DFT results

* gadolinium sesquichloride (space group C2/m): r2SCAN+rVV10 elastic stiffness constant C46 6.3 GPa